Computed values

- BaPt(SO4)2 (C2/m, monoclinic): r2SCAN meta-GGA C_V at 50 K 56 J/(mol K), C_V at 100 K 103 J/(mol K), C_V at 200 K 160 J/(mol K), C_V at 298 K 198 J/(mol K), C_V at 600 K 258 J/(mol K), C_V at 1000 K 282 J/(mol K)
- YCo2P2 (yttrium cobalt phosphide) (P4/nmm, tetragonal), (100) surface plane, 3.9 Å thick film: PBEsol+DMFT Sommerfeld constant 16.300 mJ/(mol K²)
- CoPt2 (I4/mmm): PBEsol+DMFT Sommerfeld constant 51.12 mJ/(mol K²)
- monoclinic LaPt2Ge2 (P21/c, monoclinic): r2SCAN meta-GGA energy above the ground-state hull 0.0 meV per atom, cohesion energy 5.66 eV/atom, total density of states (TDOS) at E_F 0.38 per eV per atom, unenhanced Sommerfeld coefficient γ 4.45 mJ/(mol K²), density 11.48 g cm⁻³, SOC-corrected formation energy -1.029 eV/atom
- FeTeSe (Pmn21, orthorhombic): r2SCAN meta-GGA energy above the ground-state hull 111 meV per atom, cohesion energy 3.32 eV/atom, total density of states (TDOS) at E_F 0.29 per eV per atom, unenhanced Sommerfeld coefficient γ 2.07 mJ/(mol K²), density 6.50 g cm⁻³, SOC-corrected formation energy -0.161 eV/atom
- ordered LaIn0.75Ga0.25 (Pmm2, orthorhombic): r2SCAN meta-GGA energy above the ground-state hull 30 meV per atom, cohesion energy 3.86 eV/atom, total density of states (TDOS) at E_F 0.57 per eV per atom, unenhanced Sommerfeld coefficient γ 2.70 mJ/(mol K²), density 6.29 g cm⁻³
- GGG (gadolinium gallium garnet) (Gd3Ga5O12): r2SCAN meta-GGA S_vib(50 K) 22 J/(mol K), S_vib(100 K) 90 J/(mol K), S_vib(200 K) 246 J/(mol K), S_vib(298 K) 384 J/(mol K), S_vib(600 K) 686 J/(mol K), S_vib(1000 K) 928 J/(mol K)
- epsilon-silver vanadium oxide (Ag2V4O11) (C2/m, monoclinic): r2SCAN meta-GGA C_V at 50 K 66 J/(mol K), C_V at 100 K 148 J/(mol K), C_V at 200 K 260 J/(mol K), C_V at 298 K 320 J/(mol K), C_V at 600 K 388 J/(mol K), C_V at 1000 K 410 J/(mol K)